crystal  space group  case  method  net moment [μB/atom]
Ba2 Ca13 In3 Pt6  No. 12  -  GGA-PBEsol  0.00
Cs3Th2PuSe6  C2/m  -  r2SCAN+rVV10  0.54
Ag8 Co1  No. 139  -  r²SCAN  0.22
(100)-oriented Cl1 Mo1 O5 P1 Rb1 surface  No. 129  6.5-Å-thick slab  PBEsol+SOC  0.11
Ag1 Ti1  No. 51  biaxially strained by -2.4% in the (010) plane  HSE06  0.76
Hf1 Mn4 Sc1  No. 216  -  r²SCAN  0.00
Cr1 Ru1 Ta1 Ti1  No. 99  -  r²SCAN  0.19
BiRh3S6  C2/m  -  r2SCAN+rVV10  0.00
CrTe2I  C2/m  sheet, 1 layer  rVV10  0.75
F6 In1 Ni1 Tl1  No. 149  -  r2SCAN+U  0.22
tetrahedrite Cu$_{12}$Sb$_4$S$_{13}$  -  -  r²SCAN  0.07
ordered FeI$_{2.5}$Br$_{0.5}$  No. 8  same cell size and shape as Ir$_2$I$_5$Br  r²SCAN  1.25